PtSnS (space group Pca2<sub>1</sub>, #29), Pt 4f7/2 core level | HSE06 | binding energy from the valence band top: 70.73 eV
MgVO3 (space group Cmcm), O 1s core level | HSE06 | binding energy from the valence band top: 528.16 eV
chalcopyrite In<sub>0.5</sub>Ga<sub>0.5</sub>P, In 3d core level, reference: indium, in space group 139 | r²SCAN | binding energy from the valence band top: 443.83 eV | binding energy shift: -0.07 eV | initial state part of the shift: -0.69 eV | screening part of the shift: 0.62 eV
Cu<sub>2</sub>CdGeSe<sub>2</sub>S<sub>2</sub> (space group C2, #5), Cu 2p3/2 core level | HSE06 | binding energy from the valence band top: 929.55 eV
K2NiF4-type Sr<sub>2</sub>SnO<sub>4</sub> (space group I4/mmm, #139), Sn 3d core level, reference: white tin, in space group 141 | r²SCAN | binding energy from the valence band top: 484.17 eV | binding energy shift: -0.73 eV | initial state part of the shift: -2.59 eV | screening part of the shift: 1.85 eV
SrNb2O6 (space group P-31m), Sr 3d5/2 core level | HSE06 | binding energy from the valence band top: 129.06 eV
LaNb<sub>7</sub>O<sub>19</sub> (space group P321, #150), Nb 3d core level, reference: niobium, in space group 229 | r²SCAN | binding energy from the valence band top: 205.01 eV | binding energy shift: 2.71 eV | initial state part of the shift: 1.17 eV | screening part of the shift: 1.55 eV
SiO2 (space group Cc), O 1s core level, reference: IrO2, in space group 136 | r²SCAN | binding energy from the valence band top: 529.71 eV | binding energy shift: -0.29 eV | initial state part of the shift: -3.89 eV | screening part of the shift: 3.60 eV
keutschite (AgCu<sub>2</sub>AsS<sub>4</sub>), Ag 3d5/2 core level | HSE06 | binding energy from the valence band top: 365.33 eV
BaAgTeF (space group P4/nmm, #129), Ba 3d core level, reference: barium, in space group 229 | r²SCAN | binding energy from the valence band top: 780.19 eV | binding energy shift: -0.31 eV | initial state part of the shift: -1.86 eV | screening part of the shift: 1.56 eV
ferroelectric orthorhombic HfO<sub>2</sub>, O 1s core level | HSE06 | binding energy from the valence band top: 526.60 eV